Computed values

compound  space group  theory  result
ilmenite-type CuVO3  R-3  r2SCAN meta-GGA  electron Frohlich coupling 0.654; electron polaron binding 35 meV; mean longitudinal polar phonon 53 meV
Ag3PdSc3O8  C2/m  r2SCAN meta-GGA  electron Frohlich coupling 1.77; electron polaron binding 109 meV; electron polaron mass 2.0 m_e; mean longitudinal polar phonon 61 meV
CsLiBr2  P4/nmm  r2SCAN+rVV10 and r2SCAN  electron Frohlich coupling 3.15; electron polaron binding 74 meV; electron polaron mass 0.70 m_e; mean longitudinal polar phonon 23 meV
TiSnGeO6  P-31c  r2SCAN meta-GGA  electron Frohlich coupling 2.15; electron polaron binding 174 meV; electron polaron mass 1.6 m_e; hole Frohlich coupling 3.79; hole polaron binding 325 meV; mean longitudinal polar phonon 79 meV